DFT results

compound, space group, case, method, result
As2Se2S, C2/m, electrons, HSE06 + SOC, Seebeck coefficient at 900 K (doping 1e+18 per cm³) -553 μV/K; Seebeck coefficient at 900 K (doping 1e+19 per cm³) -360 μV/K; Seebeck coefficient at 900 K (doping 1e+20 per cm³) -186 μV/K; Seebeck coefficient at 900 K (doping 1e+21 per cm³) -81 μV/K
zircon-type ScPO4, -, holes, r2SCAN + SOC, Seebeck coefficient at 900 K (doping 1e+18 per cm³) 827 μV/K; Seebeck coefficient at 900 K (doping 1e+19 per cm³) 629 μV/K; Seebeck coefficient at 900 K (doping 1e+20 per cm³) 432 μV/K; Seebeck coefficient at 900 K (doping 1e+21 per cm³) 247 μV/K
orthorhombic BrCl, "Cmcm, #63", CB electrons, HSE06 + SOC, Seebeck coefficient at 900 K (doping 1e+18 per cm³) -846 μV/K; Seebeck coefficient at 900 K (doping 1e+19 per cm³) -647 μV/K; Seebeck coefficient at 900 K (doping 1e+20 per cm³) -449 μV/K; Seebeck coefficient at 900 K (doping 1e+21 per cm³) -254 μV/K
trigonal RbAu3Se2, "P-3m1, #164", CB electrons, r2SCAN + SOC, Seebeck coefficient at 900 K (doping 1e+18 per cm³) -617 μV/K; Seebeck coefficient at 900 K (doping 1e+19 per cm³) -421 μV/K; Seebeck coefficient at 900 K (doping 1e+20 per cm³) -239 μV/K; Seebeck coefficient at 900 K (doping 1e+21 per cm³) -108 μV/K
Ca3GeO, Pnma, holes, HSE06 + SOC, Seebeck coefficient at 900 K (doping 1e+18 per cm³) 331 μV/K; Seebeck coefficient at 900 K (doping 1e+19 per cm³) 356 μV/K; Seebeck coefficient at 900 K (doping 1e+20 per cm³) 190 μV/K; Seebeck coefficient at 900 K (doping 1e+21 per cm³) 76 μV/K
orthorhombic PbS, "Pnma, #62", CB electrons, HSE06 + SOC, Seebeck coefficient at 900 K (doping 1e+18 per cm³) -641 μV/K; Seebeck coefficient at 900 K (doping 1e+19 per cm³) -445 μV/K; Seebeck coefficient at 900 K (doping 1e+20 per cm³) -260 μV/K; Seebeck coefficient at 900 K (doping 1e+21 per cm³) -124 μV/K
monoclinic LiNb3O8, "C2/c, #15", CB electrons, HSE06 + SOC, Seebeck coefficient at 900 K (doping 1e+18 per cm³) -734 μV/K; Seebeck coefficient at 900 K (doping 1e+19 per cm³) -536 μV/K; Seebeck coefficient at 900 K (doping 1e+20 per cm³) -338 μV/K; Seebeck coefficient at 900 K (doping 1e+21 per cm³) -145 μV/K
tetragonal SrCuSF, "P4/nmm, #129", CB electrons, r2SCAN + SOC, Seebeck coefficient at 900 K (doping 1e+18 per cm³) -511 μV/K; Seebeck coefficient at 900 K (doping 1e+19 per cm³) -316 μV/K; Seebeck coefficient at 900 K (doping 1e+20 per cm³) -141 μV/K